First-principles data

## TiNi14Sn (space group P4/mmm)
DFT (r2SCAN) results
Ni–Ni nearest-neighbor distance: 2.43 Å
nearest-neighbour bond length d(Ni–Sn): 2.52 Å
nearest-neighbour bond length d(Ti–Ni): 2.52 Å

## Mg2ZnIn2 (space group Amm2)
DFT (r2SCAN) results
nearest-neighbour bond length d(Zn–In): 2.73 Å
nearest-neighbour bond length d(Mg–Zn): 2.96 Å
nearest-neighbour bond length d(Mg–In): 3.10 Å

## C12H13BF2O4 (space group P-1, triclinic)
r2SCAN+rVV10 results
nearest-neighbour bond length d(C–H): 1.07 Å
nearest-neighbour bond length d(C–O): 1.29 Å
nearest-neighbour bond length d(B–F): 1.38 Å
C–C nearest-neighbor distance: 1.38 Å

## Fe2La5 (space group C2/c, monoclinic)
DFT (r2SCAN) results
nearest-neighbour bond length d(La–Fe): 2.53 Å

## Ga2Mg3Sn2 (space group C2/m, monoclinic)
DFT (r2SCAN) results
Ga–Ga nearest-neighbor distance: 2.62 Å
nearest-neighbour bond length d(Ga–Sn): 2.76 Å
nearest-neighbour bond length d(Mg–Sn): 2.87 Å
nearest-neighbour bond length d(Mg–Ga): 2.92 Å

## NRhV3 (space group Pm-3m, cubic)
DFT (r2SCAN) results
nearest-neighbour bond length d(V–N): 1.95 Å
nearest-neighbour bond length d(V–Rh): 2.76 Å

## Tl3MnCl6 (space group P-1)
r2SCAN+U+rVV10 results
nearest-neighbour bond length d(Mn–Cl): 2.42 Å
nearest-neighbour bond length d(Tl–Cl): 2.58 Å

## C3H4F3NO (space group P2_1/c, monoclinic)
r2SCAN+rVV10 results
nearest-neighbour bond length d(H–N): 1.03 Å
nearest-neighbour bond length d(C–H): 1.09 Å
nearest-neighbour bond length d(C–O): 1.24 Å
nearest-neighbour bond length d(C–F): 1.34 Å

## Pd4Se8Sn (space group F-43m, cubic)
DFT (r2SCAN) results
nearest-neighbour bond length d(Pd–Se): 2.51 Å
nearest-neighbour bond length d(Sn–Se): 2.65 Å

## AgCl6MgRh (space group P-31c, trigonal)
DFT (r2SCAN) results
nearest-neighbour bond length d(Rh–Cl): 2.36 Å
nearest-neighbour bond length d(Mg–Cl): 2.49 Å
nearest-neighbour bond length d(Ag–Cl): 2.74 Å

## Ti4AuC2S (space group P-6m2)
DFT (r2SCAN) results
nearest-neighbour bond length d(Ti–C): 2.13 Å
nearest-neighbour bond length d(Ti–S): 2.48 Å
nearest-neighbour bond length d(Ti–Au): 2.86 Å

## MgNbF6 (space group C2/m)
DFT (r2SCAN) results
nearest-neighbour bond length d(Mg–F): 1.97 Å
nearest-neighbour bond length d(Nb–F): 1.97 Å

## ordered Ta2Se0.5S0.5 (space group P4mm, tetragonal)
r2SCAN+rVV10 results
nearest-neighbour bond length d(Ta–S): 2.54 Å
nearest-neighbour bond length d(Ta–Se): 2.66 Å
Ta–Ta nearest-neighbor distance: 2.81 Å

## Sm3Ga2 (space group I4/mcm)
DFT (r2SCAN) results
Ga–Ga nearest-neighbor distance: 2.78 Å
nearest-neighbour bond length d(Sm–Ga): 2.98 Å

## In2ScSr (space group P4/mmm, tetragonal)
DFT (r2SCAN) results
nearest-neighbour bond length d(Sc–In): 3.34 Å
nearest-neighbour bond length d(Sr–In): 3.34 Å

## barylite-2O BaBe2O7Si2
DFT (r2SCAN) results
nearest-neighbour bond length d(Be–O): 1.60 Å
nearest-neighbour bond length d(Si–O): 1.61 Å
nearest-neighbour bond length d(Ba–O): 2.82 Å